ScCrFe$_{2}$C [P4/mmm] by DFT (r2SCAN) => theoretical bandgap energy 0.00 eV
KCr3O8 [C2/m] by r²SCAN+U => hole eff. mass (b direction) 8.1 m0, hole mass 2° off the a-axis 12 m0
Sr$_{5}$SnSe$_{6}$ [C2/m] by r²SCAN+rVV10 => E(VB) − E(VB−1) 0.64 eV
VNi$_{2}$Ga [P4/mmm] by PET-OMat-S (machine-learned potential) => elastic stiffness coefficient c$_{44}$ 111.6 GPa, Poisson's ratio (Voigt–Reuss–Hill average) 0.314, polycrystalline longitudinal elastic wave velocity v$_{l}$ 5.771 km/s, speed of sound (shear waves, polycrystal) 3.005 km/s, elastic Debye temperature θ$_{D}$ 436.1 K
La$_{3}$Ni$_{2}$Ru$_{2}$P$_{4}$ [P$\bar{3}$m1] by DFT (r2SCAN) => 5d-projected local density of states at the Fermi level per eV per lanthanum atom 0.81, 4f-projected local density of states at the Fermi level per eV per lanthanum atom 0.083, 3d-projected local density of states at the Fermi level per eV per nickel atom 0.47, 4d-projected local density of states at the Fermi level per eV per ruthenium atom 0.93, 3p-projected local density of states at the Fermi level per eV per phosphorus atom 0.26
Ca$_{2}$Pd$_{3}$As [R$\bar{3}$m] by DFT (r2SCAN) => real part ε$_{1}$ of the complex permittivity for 633 nm light -5.2, dielectric loss factor ε″ at 633 nm wavelength 11
Sc$_{2}$Mg$_{3}$Hf$_{2}$ [Cmmm] by DFT (r2SCAN) => spectral width of the hyperbolic regime 0.00 eV, avg. Im ε$_{inter}$ for λ from 800 to 2500 nm 47
ordered GeTe$_{0.5}$Se$_{0.5}$ [R3m], $\mathrm{H_{i}}$ center by r²SCAN+rVV10 with HSE06 band edges => charge-state transition level (1−/0) referenced to the VBM 0.01 eV, charge-state transition level (1−/0) under the CBM 0.44 eV
Zr$_{3}$Ti$_{2}$TaN$_{6}$ [C2/m] by DFT (PBEsol) => average volume per atom 10.7 Å³ per atom
CaHfNi$_{4}$Si$_{4}$ [P4/mmm] by DFT (r2SCAN) => average volume per atom 14.2 Å³ per atom
PtCdBi [F-43m] by DFT (r2SCAN) => shear modulus 27 GPa, Young's modulus of elasticity 75 GPa
Li$_{3}$GaH$_{6}$ [P2$_{1}$/c] by DFT (r2SCAN) => E(VB) − E(VB−1) 0.48 eV
VMoRh$_{6}$ [P4/mmm] by DFT (r2SCAN) => wavelength at the reflectance minimum 690 nm, reflectance R(λ$_{dip}$) 70 %
Hf$_{2}$ZrNi$_{2}$Pt$_{2}$As$_{4}$ [Pm] by hybrid DFT (HSE06) => theoretical bandgap energy 0.00 eV
titanium ditelluride [R$\bar{3}$m] by r²SCAN+rVV10 => ε$_{2}$ at 0.5 eV excluding the intraband (Drude) term 8.2, ε$_{2}$ at 0.75 eV excluding the intraband (Drude) term 25, ε$_{2}$ at 1 eV excluding the intraband (Drude) term 33, ε$_{2}$ at 1.25 eV excluding the intraband (Drude) term 14, ε$_{2}$ at 1.5 eV excluding the intraband (Drude) term 7.7, ε$_{2}$ at 2 eV excluding the intraband (Drude) term 5.7
Sc4AuSnC2 [P-6m2] by DFT (r2SCAN) => average volume per atom 17.5 Å³ per atom
ordered Cd$_{0.25}$Zn$_{0.75}$S [P$\bar{4}$3m] by DFT (r2SCAN) => ΔH$_{f}$ -0.92 eV per atom
trigonal Te(10$\bar{1}$0)/cubic CdSe(110) by r²SCAN+rVV10 => work of separation 0.428 J m⁻², shortest interfacial contact distance 3.18 angstrom, interface dipole barrier -0.647 eV
Ba2TaMoO6 [Fm-3m] by r²SCAN+U => average volume per atom 13.9 Å³ per atom
Ba$_{2}$MgRuO$_{6}$ [Fm$\bar{3}$m] by DFT (r2SCAN) => mean atoms-in-molecules (AIM) basin volume for Ba 20.8 Å^3, mean atoms-in-molecules (AIM) basin volume for Mg 4.6 Å^3, mean atoms-in-molecules (AIM) basin volume for Ru 9.1 Å^3, mean atoms-in-molecules (AIM) basin volume for O 12.5 Å^3
Fe$_{5}$B$_{3}$ [I4/mcm] by DFT (r2SCAN) => plasma frequency ω$_{p}$ 4.28 eV, root mean square (RMS) electron velocity on the Fermi surface 3.71 ×10⁵ m/s, ρ$_{0λ}$ product 10.9 ×10⁻¹⁶ Ω m², lowest Drude plasma frequency 4.03 eV, maximum plasma energy ħω_p 4.40 eV, ρλ product along the best axis 10.3 ×10⁻¹⁶ Ω m²
Tc4Si7 [P-4c2] by r²SCAN+SOC => valence-band spin splitting 0.00 meV, spin splitting of the conduction band 0.00 meV
ordered CdGeAs$_{1.5}$P$_{0.5}$ [C2] by HSE06+SOC => undoped Seebeck coefficient at 600 K in the density-of-states scattering model -701 uV/K, undoped Seebeck coefficient at 900 K in the density-of-states scattering model -464 uV/K
Zr4FeSe [Pnma] by DFT (r2SCAN) => d$_{NN}$(Zr–Fe) 2.64 angstrom, d$_{NN}$(Zr–Se) 2.84 angstrom
ordered Ga$_{0.5}$Al$_{0.5}$N [R3m], -1% biaxial strain in the (0001) plane by B3LYP => theoretical E$_{g}$^dir 4.567 eV
MgAs$_{2}$ [I4$_{1}$22], n-type conduction by r²SCAN+SOC => maximum PF/τ at 300 K with a Seebeck coefficient of at least 100 μV/K in magnitude 1.7 ×10¹⁰ W/(m K² s)
tetradymite-type Bi$_{2}$Te$_{2}$Se [R$\bar{3}$m], $\mathrm{Te_{i}}$ center by r²SCAN+rVV10 with HSE06 band edges => charge-state transition level (0/1+) referenced to the VBM 0.43 eV, charge-state transition level (0/1+) under the CBM 0.27 eV
AgNiNpO$_{6}$ [P$\bar{3}$1c] by r²SCAN+U => magnetic moment per atom 0.01 μB per atom
R-3m NaInSe2(11-20) on R-3m RbTmS2(10-14), fit 2 by r²SCAN+rVV10 => work of separation 0.495 J m⁻², shortest interfacial contact distance 2.67 angstrom, interface dipole barrier 0.562 eV
SrBa$_{2}$YTe$_{4}$ [P2/m] by DFT (PBEsol) => B$_{0}$ 41 GPa
Gd$_{2}$Mo$_{2}$O$_{7}$ [I4$_{1}$/a] by hybrid DFT (HSE06) => theoretical minimum direct band gap 1.40 eV
In$_{3}$AsSe$_{3}$ [Cm], $\mathrm{Cl_{Se}}$ center, site 2a at 0.18 0 0.09 by DD-RSH-CAM => charge-state transition level (0/1+) referenced to the VBM 1.15 eV, charge-state transition level (0/1+) under the CBM 0.01 eV